First-principles data

Ba2Cl2Cu3O4 [I4/mmm, no. 139] / PBE+D3 / magnetic moment 0.71 μB per formula unit
thortveitite-type Cd2As2O7 [C2/m] / r²SCANh / net magnetic moment per formula unit 0.00 μB
weberite-type Ag2CrF7Ni [Imma, no. 74] / r²SCAN+U (remark: the magnetic order is undecided) / net magnetic moment 1.00 μB/formula unit
Hg4N10Zr11 [R-3m, no. 166] / r2SCAN / net magnetic moment 0.00 μB per formula unit
O6PoRa2Ti [Imm2, no. 44] / r²SCANh / net moment 0.00 μB/formula unit
K2SSe2Sn [C2/m, no. 12] / r²SCAN+rVV10 / net magnetic moment 0.00 μB/formula unit
CuI4In3 [I-43m, no. 217] / r²SCAN+rVV10 / total magnetic moment 0.00 μB/formula unit
Heusler GeMnRh2 / HSE06 / net magnetic moment 5.06 μB/formula unit
Al3CrO6 [R-3, no. 148] / HSE06 / net moment 0.00 μB/formula unit
LiAlO2 [I-42d] / HSE06 / magnetic moment 0.00 μB per formula unit
Cl6Ga2Pd [Fm-3m, no. 225] / r²SCAN+rVV10 / net magnetic moment 0.00 μB/formula unit
scheelite-type BiF4Li / HSE06 / net moment per formula unit 0.00 μB
Fe2Li11N7 [C2, no. 5] / r2SCAN / total spin moment 0.00 μB/formula unit
MgSe2Zn [Pmn21, no. 31] / r²SCAN+rVV10 / total spin moment per formula unit 0.00 μB
CuMn5O24P6 [P1, no. 1] / r²SCAN+U / net magnetic moment 18.0 μB per formula unit
Hf3O [R-3c, no. 167] / r2SCAN / magnetic moment per formula unit 0.00 μB
Cs2FeNiO4 [P-1, no. 2] / r²SCAN+U / magnetic moment 0.00 μB per formula unit
Ta3Te2 [Cmme] / r²SCAN+rVV10 / net moment per formula unit 0.00 μB
Cd2Ge4Mn3Re3 [Cmmm, no. 65] / optB86b-vdW (remark: another spin order may be lower) / magnetic moment per formula unit 8.68 μB
V7(BO3)8 [R-3] / r²SCAN+U / magnetic moment per formula unit 11.00 μB
CuNiRh6 [C2/m, no. 12] / r2SCAN / total magnetic moment 2.04 μB/formula unit
Cl4Lu2S [P-1, no. 2] / PBE / total magnetic moment 0.00 μB/formula unit
Li3BN2 [C2/m] / r²SCANh / net moment 0.00 μB/formula unit
CrN2Ta [P-6, no. 174] / LAK (remark: another spin order may be lower) / net moment 1.61 μB per formula unit